C5H8S3 (C2/c, No. 15) by r2SCAN+D3(BJ) → volume of the unit cell (64 atoms) 745.7 Å³
AlIn3N4 (P-43m, No. 215) by r2SCAN+rVV10 → unit cell volume 112.5 Å³, number of atoms in the cell 8
AgSe3SrY (Cmcm, No. 63) by SevenNet-0 (machine-learned potential) → conventional cell volume (24 atoms) 629.5 Å³, volume per atom 26.23 Å³
GaInSnTe3 (Fmm2, No. 42) by GGA-PBEsol → volume of the unit cell 682.2 Å³, number of formula units Z 4
F3Mn (Pm-3m, No. 221) by SevenNet-l3i5 (machine-learned potential) → unit-cell volume (Z = 1) 59.27 Å³, volume per atom 14.82 Å³
IrO2Pd (R-3m, No. 166) by HISS+SOC → cell volume (hexagonal axes, Z = 3) 148.8 Å³
Br8Na2PuU (P2/m, No. 10) by r2SCAN+U → volume of the unit cell 416.0 Å³, number of formula units Z 1, volume per atom 34.67 Å³
Al2Cu (P4/mmm, No. 123) by GGA-PBE → volume of the conventional unit cell 48.83 Å³, number of atoms in the cell 3